Simulation summary

amorphous Si72Zr23P5 oxide
functional: r²SCAN+rVV10
remark: a learned potential made the glass
S_vib(300 K): 1.89 k_B per atom
zero-point vibrational energy: 96.3 meV atom⁻¹

amorphous Sb37Ge6Te57
functional: r²SCAN+rVV10
remark: a learned potential made the glass
S_vib(300 K): 6.04 k_B per atom
zero-point vibrational energy: 17.2 meV atom⁻¹